{"compound": "Bi2Gd", "space_group": "P4/nmm, #129", "method": "DFT (r2SCAN)", "unit cell volume [Å³]": 185.9, "number of formula units Z": 2}
{"compound": "Ba3Ge2O4Te3", "space_group": "R3m, #160", "method": "DFT (r2SCAN)", "volume of the unit cell (hexagonal axes) [Å³]": 1056, "number of formula units Z": 3}
{"compound": "GaPt2CdBa", "space_group": "I-4m2, #119", "method": "hybrid DFT (HSE06)", "unit cell volume [Å³]": 227.6, "number of atoms in the cell": 10}
{"compound": "tetradymite-type Bi2Se2Te", "method": "rVV10", "unit cell volume (hexagonal axes) [Å³]": 477.7, "number of formula units Z": 3}
{"compound": "Tl3ClBr2", "space_group": "P-3m1", "method": "HSEsol+SOC", "unit cell volume (Z = 1) [Å³]": 205.7, "volume per atom [Å³]": 34.28}
{"compound": "SnAu3Sb2", "space_group": "I4/mmm, #139", "method": "DFT (PBEsol)", "unit cell volume (Z = 2) [Å³]": 271.2}
{"compound": "Al4CoNi", "space_group": "P3m1, #156", "method": "DFT (r2SCAN)", "volume of the conventional unit cell (6 atoms) [Å³]": 80.24, "volume per atom [Å³]": 13.37}
{"compound": "USr2BaO6", "space_group": "Pc, #7", "method": "DFT (r2SCAN)", "volume of the unit cell [Å³]": 336.4, "number of formula units Z": 2, "volume per atom [Å³]": 16.82}
{"compound": "Fe7Mn", "space_group": "Im-3m, #229", "method": "DFT (PBEsol)", "conventional cell volume (Z = 2) [Å³]": 172.6}
{"compound": "SnC2N2Se2", "space_group": "P-1, #2", "method": "r2SCAN+rVV10", "cell volume [Å³]": 294.0, "number of atoms in the cell": 14}
{"compound": "Ti2B2C", "space_group": "R-3m, #166", "method": "DFT (r2SCAN)", "unit cell volume (hexagonal axes, 15 atoms) [Å³]": 137.8}
{"compound": "NH4NaLi2Lu3Be2F17", "space_group": "R3, #146", "method": "DFT (r2SCAN)", "volume of the conventional unit cell (hexagonal axes) [Å³]": 978.3, "number of formula units Z": 3}
{"compound": "Sn2CuAu", "space_group": "Imm2, #44", "method": "DFT (PBEsol)", "cell volume V [Å³]": 327.1, "number of atoms in the cell": 16}
{"compound": "SrLiBi", "space_group": "P-6m2", "method": "optB88-vdW", "cell volume (3 atoms) [Å³]": 93.72, "volume per atom [Å³]": 31.24}
{"compound": "Pt6YLu", "space_group": "Fm-3m, #225", "method": "DFT (r2SCAN)", "volume of the unit cell (Z = 4) [Å³]": 541.8, "volume per atom [Å³]": 16.93}
{"compound": "ZnMgS2", "space_group": "P-4m2, #115", "method": "DFT (r2SCAN)", "unit-cell volume [Å³]": 84.36, "number of atoms in the cell": 4}
{"compound": "SnNbBa2O6", "space_group": "P4/mmm, #123", "method": "DFT (PBEsol)", "unit cell volume [Å³]": 141.9, "number of formula units Z": 1}
{"compound": "Ti2ZrPb3O9", "space_group": "Pmm2, #25", "method": "DFT (r2SCAN)", "unit cell volume [Å³]": 203.7, "number of atoms in the cell": 15}
{"compound": "MgCa4Ba", "space_group": "Pmma, #51", "method": "DFT (r2SCAN)", "cell volume V (12 atoms) [Å³]": 529.2}
{"compound": "In3Y", "space_group": "I4/mmm, #139", "method": "DFT (r2SCAN)", "cell volume V [Å³]": 200.4, "number of atoms in the cell": 8}
{"compound": "AlZnCoBa", "space_group": "R3m, #160", "method": "DFT (r2SCAN)", "volume of the unit cell (hexagonal axes) [Å³]": 273.4, "number of formula units Z": 3}
{"compound": "Be2AuPd", "space_group": "Fm-3m, #225", "method": "DFT (r2SCAN)", "unit-cell volume (Z = 4) [Å³]": 190.9}
{"compound": "Ti2HfScN4", "space_group": "P2/m, #10", "method": "DFT (PBEsol)", "cell volume V (Z = 1) [Å³]": 81.92, "volume per atom [Å³]": 10.24}
{"compound": "AlIn2AsSb2", "space_group": "Cm, #8", "method": "DFT (PBEsol)", "unit cell volume (Z = 2) [Å³]": 364.3}